InCuTi4C2 in P-6m2 by r²SCAN => lightness (L*) 73, CIE a* -1, b* -1, chroma (C*ab) 1
amorphous 83.5Ga2O3–16.5MgO (mol%) by r2SCAN+rVV10 (remark: a learned potential made the glass) => mass density (ρ) 5.037 g/cc, E-modulus 117.800 GPa, average cation coordination number 4.613, mean bond length ⟨d⟩ 1.905 Å, formation energy relative to the pure elements -2.070 eV per atom
V3Na5Cl12 in P-62m by HSE06 => calculated E_gap 0.00 eV
C14H10O4N2 in P-1 by r2SCAN+rVV10 => principal EFG component Vzz at the N site -10.9 ×10²¹ V/m², η of the EFG at N 0.38, N NQCC (absolute value) 5.37 MHz, N NQR frequency ν_NQR (highest line) 4.53 MHz
RuCaO4(001) slab in Pbcn, outermost layer O, subsurface O and CaRu by r²SCAN => calculated electronic band gap of the surface 0.58 eV
Pb2CdSnS4 in I4/mmm by WC (remark: doubtful: it includes the strain energy of another functional's geometry) => total-energy difference E − E(ordered P4mm) -2.447 meV per atom
MgCdTe2 in I-42d, Al on Mg's site by HSE06 => charge-state transition level (+/0) referenced to the VBM 2.42 eV, charge-state transition level (+/0) under the CBM 0.03 eV
MnMg2I6 in P-31m by DD-RSH-CAM => maximum site-projected spin moment 4.792 Bohr magnetons
Y2ZrO5 in Cmcm by LC-ωPBE => calculated minimum direct band gap 8.850 eV
In3Zn4MgBa2 in P-4m2 by r²SCAN => Mg NQCC (absolute value) 0.333 MHz, Mg NQR frequency ν_NQR (highest line) 0.100 MHz
Co3Sr2 in P-3m1 by r2SCAN+rVV10 => logarithmic volume derivative of the magnetic moment 0.44, bulk modulus 37.1 GPa
lithium orthotitanate in Cmcm, absolute temperature 300 K by r²SCAN => phonon thermal conductivity 10 W/m·K, phonon thermal conductivity of the isotopically pure crystal 10 W/m·K, κph with boundary scattering for 100 nm grains 7.0 W/m·K, thermal diffusivity α (lattice only) 3.4 mm²/s, ρc_v 2.98 MJ/(m³ K), anharmonic phonon line width in % of frequency (heat-capacity-weighted average) 2.1
KAlP2S7 in C2 by HSE06 => calculated E_gap 3.68 eV
BiSn4Ba in Immm by r²SCAN => Fermi-level DOS projected onto Ba 5d orbitals (per eV per Ba atom) 0.39, Fermi-level DOS projected onto Sn 5s orbitals (per eV per Sn atom) 0.073, Fermi-level DOS projected onto Sn 5p orbitals (per eV per Sn atom) 0.44, Fermi-level DOS projected onto Bi 6s orbitals (per eV per Bi atom) 0.040, Fermi-level DOS projected onto Bi 6p orbitals (per eV per Bi atom) 0.57
scandium oxysulfide in P6_3/mmc, absolute temperature 600 K by r²SCAN => upper cut-off frequency enclosing 50% of the integrated spectral thermal conductivity κ(ω) 137 cm^-1, upper cut-off frequency enclosing 90% of the integrated spectral thermal conductivity κ(ω) 294 cm^-1
CdAg2SiTe4 in I-42m, aluminum-for-silicon substitution (AlSi), growth conditions most conducive to defect formation by r2SCAN+rVV10 with HSE06 band edges => defect formation energy at mid-gap 0.16 eV
LaAlP2O8 in P-3 by r²SCAN => mass-specific isochoric heat capacity at 298 K 0.537 J g⁻¹ K⁻¹
orthorhombic antimony selenide by r2SCAN+rVV10 shifted to the HSE06 gap => n(0) 3.89, ε_inf 15.1, RI at 589 nm 5.36, birefringence in the long-wavelength limit 0.682, Δn(589 nm) 1.696, threshold energy for direct absorption of 1 per micrometer 1.50 eV [lab value: refractive index 4.939 (at 800 nm, crystalline state, ellipsometry), electronic permittivity 13.7 (along a, 300 K, infrared reflectance)]
Li5PS in P4/mmm, +1.6% uniaxial strain along [001] by PBEsol => lowest optical phonon frequency at Γ (imaginary shown as negative) 169.9 cm^-1, mean high-frequency relative permittivity 5.815, static refractive index n(0) averaged over directions 2.412, Δn (ne − no) 0.000
chalcopyrite zinc silicon phosphide by HSE06 => calculated minimum direct band gap 2.003 eV [lab value: smallest direct gap 2.96 eV (chalcopyrite, 298 K, at Gamma)]
silicon carbide in P4_2/mnm by B1WC => calculated minimum direct band gap 3.872 eV, ΔE relative to P63mc 93.72 meV per atom [lab value: SiC (3C, F-43m): smallest direct gap 6.0 eV (298 K)]
RbNa2TmF6 in R3, interstitial F by r2SCAN with HSE06 band edges (remark: 4f levels left out) => charge-state transition level (+/0) referenced to the VBM 0.48 eV, charge-state transition level (+/0) under the CBM 8.05 eV, charge-state transition level (0/-) referenced to the VBM 2.31 eV, charge-state transition level (0/-) under the CBM 6.22 eV
RbF·H2O in Pnma by r²SCAN => valence-band separation Ev1 − Ev2 0.00 eV
Y6SiTe3S2 in C2/m by r2SCAN+rVV10 => average net Bader charge per Y atom 1.68 e, average net Bader charge per Si atom -2.37 e, average net Bader charge per Te atom -1.43 e, average net Bader charge per S atom -1.72 e
CuFe3Cr8S16 in R3m by r²SCAN => Bader volume averaged over Cu sites 13.9 Å^3, Bader volume averaged over Fe sites 12.8 Å^3, Bader volume averaged over Cr sites 9.6 Å^3, Bader volume averaged over S sites 22.6 Å^3
Re4V9 in R-3m by HSE06 (remark: doubtful: it includes the strain energy of another functional's geometry) => formation energy from the elements -0.13 eV per atom
Cu4Hf3Ge2 in P-62m by r²SCAN => Hf RMS displacement per axis at 298 K 0.067 Å, Cu RMS displacement per axis at 298 K 0.079 Å, Ge RMS displacement per axis at 298 K 0.065 Å
Mg2SnSiN4 in I-42m, at 300 K by r²SCAN => 3rd-order/2nd-order force ratio in percent for thermal displacements with classical statistics 13, percent of heat-carrying phonon scattering due to four-phonon processes 2, off-diagonal contribution to lattice thermal conductivity in percent 0.00
InZnCl3 in Cc by r2SCAN+rVV10 => energy above the ground-state hull 15 meV per atom, cohesive energy Ec 2.90 eV per atom, calculated density 3.45 g/cc
LuAg2NaF8 in I422 by r²SCAN => energy above the ground-state hull 1 meV per atom, cohesive energy Ec 4.15 eV per atom, calculated density 5.91 g/cc
Sr6BP5O20 in I-4c2, absolute temperature 300 K by r²SCAN => median heat-carrier speed 2.6 km s⁻¹
In2Na2SeS3 in C2 by r2SCAN+rVV10 shifted to the HSE06 gap => refractive index for 589 nm light polarised at an angle of 18° to the a-axis 2.21, b-axis refractive index at 589 nm 2.28, principal refractive index at 589 nm (axis inclined 16° to c) 2.28